Simulation summary

compound & space group & functional & remark & total magnetic moment per atom [μB per atom] \\
\hline
MnAl3N4 & No. 156 & r2SCAN meta-GGA & the magnetic order is undecided & 0.00 \\
Cs3Ag2UBr9 & No. 164 & r2SCAN+U & - & 0.00 \\